First-principles data

Formula & Space group & Theory & Result \\
\hline
Ho2Ni2In & Cmmm & r2SCAN & unit cell volume (10 atoms) 198.5 Å³; volume per atom 19.85 Å³ \\
AgZnNO4 & I-4, tetragonal & PBEsol & unit cell volume (14 atoms) 171.4 Å³ \\
zinc-blende HgTe & - & optB86b-vdW & volume of the unit cell 284.7 Å³; number of atoms in the cell 8 \\
AgZn2InS4 & Pc, monoclinic & r2SCAN+rVV10 & unit-cell volume (Z = 2) 345.9 Å³ \\